Computed values

With r²SCANh, we obtain for K3V5O14 [P31m, no. 157] a conventional cell volume (Z = 1) of 326.0 Å³.
Calculations on KRe4O8F13 [C2, no. 5] with r²SCAN+rVV10 yield a cell volume (Z = 2) of 707.2 Å³.
With DFT (PBE), we obtain for Ta5MoN6 [P-31m] a unit cell volume (Z = 1) of 129.4 Å³.
With PET-OMat-S (machine-learned potential), we obtain for Y4MnFe3Si4 [P-4m2] a unit cell volume of 214.6 Å³ and a number of formula units Z of 1.